DFT results

- Mn2Fe2OsF15 (C2/c): r2SCAN+U weak magnetisation μ0M 29.3 mT